Calculated properties

Crystal; Symmetry; Theory; Result
ScHf₂TaC₄; No. 166; r²SCAN; atomic volume 12.2 Å3/atom
monoclinic potassium ytterbium tungstate; -; revPBE; "lattice parameter a 11.093 angstrom; b-axis length 10.511 angstrom; lattice constant c 7.736 angstrom; unit cell parameter beta 131.61 °"